RbNa4CuO2Se in P4/mmm was studied in DFT-LDA, where its CBM effective mass equals 0.58 m_0.

Nb3W6Ta2Mo in Immm (at 4.5 GPa) was studied in HSE, where its calculated bandgap equals 0.00 eV.

GdSeI in Pmmn, No. 59 was studied in r2SCAN+rVV10, where its Gd 5d orbital occupancy per atom equals 1.8, its Gd 4f orbital occupancy per atom equals 7.1, its gadolinium 4f band centre (filled states only, valence band top at zero) equals -4.40 eV, its Se 4p orbital occupancy per atom equals 4.6, its selenium 4p band centre (filled states only, valence band top at zero) equals -1.61 eV and its I 5p orbital occupancy per atom equals 5.3.

Within EAM (force field), ZrAuCu2 in Pmm2 (remark: doubtful: it relaxed to a cell whose proportions differ from the given one's by over 8%) is found to have a lowest zone-center optical phonon frequency (negative if imaginary) of 101.6 cm⁻¹.